DFT results

[r2SCAN] Ta3NbGa2C2 (No. 156): ε1 at 633 nm = 6.2, dielectric loss factor ε″ at 633 nm wavelength = 16
[r2SCAN] Eu2ZnP2 (No. 36): ε1 at 633 nm = 9.8, dielectric loss factor ε″ at 633 nm wavelength = 3.6
[r2SCAN] Mg4Au (I4/m): ε1 at 633 nm = -26, dielectric loss factor ε″ at 633 nm wavelength = 19
[r2SCAN] Ni4Rh3Zn (No. 139): ε1 at 633 nm = -18, dielectric loss factor ε″ at 633 nm wavelength = 26
[r2SCAN] HfTiFe (Imma): ε1 at 633 nm = 0.96, dielectric loss factor ε″ at 633 nm wavelength = 29
[r2SCAN] Y2FeIn (No. 123): ε1 at 633 nm = 7.8, dielectric loss factor ε″ at 633 nm wavelength = 16
[r2SCAN] Sr2LaGe6 (No. 191): ε1 at 633 nm = -6.7, dielectric loss factor ε″ at 633 nm wavelength = 23
[r2SCAN] Ba3Pt2Zn9 (No. 71): ε1 at 633 nm = -5.8, dielectric loss factor ε″ at 633 nm wavelength = 13
[r²SCAN+rVV10] La6P2NSe3 (No. 12): ε1 at 633 nm = 4.2, dielectric loss factor ε″ at 633 nm wavelength = 0.92
[r2SCAN] Ta2Be3Al (No. 194): ε1 at 633 nm = 4.7, dielectric loss factor ε″ at 633 nm wavelength = 22
[r2SCAN] MnPt4Al3 (No. 166): ε1 at 633 nm = -8.4, dielectric loss factor ε″ at 633 nm wavelength = 9.5
[r2SCAN] KCu4Se3 (No. 123): ε1 at 633 nm = 5.3, dielectric loss factor ε″ at 633 nm wavelength = 2.1
[r²SCAN+rVV10] Na2TeCl5 (Cmcm): ε1 at 633 nm = 2.0, dielectric loss factor ε″ at 633 nm wavelength = 0.16
[r2SCAN] Y5ScIr6 (No. 65): ε1 at 633 nm = -9.5, dielectric loss factor ε″ at 633 nm wavelength = 10
[r2SCAN] Ag4SbSe5 (No. 87): ε1 at 633 nm = 0.53, dielectric loss factor ε″ at 633 nm wavelength = 6.9
[r2SCAN] LaNi2Cu3 (No. 191): ε1 at 633 nm = -7.0, dielectric loss factor ε″ at 633 nm wavelength = 19
[r2SCAN] Y5Ga2Ge (I4/mcm): ε1 at 633 nm = -4.0, dielectric loss factor ε″ at 633 nm wavelength = 12
[r2SCAN] MgZrAuZn (F-43m): ε1 at 633 nm = -1.5, dielectric loss factor ε″ at 633 nm wavelength = 15
[r2SCAN] Ca2Mg3Pt2 (C2/m): ε1 at 633 nm = -13, dielectric loss factor ε″ at 633 nm wavelength = 10
[r2SCAN] CaNiCu2Ga4 (R-3m): ε1 at 633 nm = -4.1, dielectric loss factor ε″ at 633 nm wavelength = 12
[r²SCAN+rVV10] LaZrSe3 (Cmcm): ε1 at 633 nm = 6.1, dielectric loss factor ε″ at 633 nm wavelength = 2.6
[r2SCAN] PrCu2Ge2 (No. 139): ε1 at 633 nm = -0.53, dielectric loss factor ε″ at 633 nm wavelength = 17
[r2SCAN] ZrPt3Al2 (No. 194): ε1 at 633 nm = 5.8, dielectric loss factor ε″ at 633 nm wavelength = 13
[r2SCAN] Nb3VRu (No. 12): ε1 at 633 nm = -6.5, dielectric loss factor ε″ at 633 nm wavelength = 33